First-principles data

Task: estimate the r²SCAN+rVV10, against HSE06's band edges result for Ge on As's site in LiMgAs (space group F-43m).
Answer: acceptor transition level of the dopant relative to the valence-band maximum 0.75 eV and depth of the defect's deepest level from the nearer band edge 0.75 eV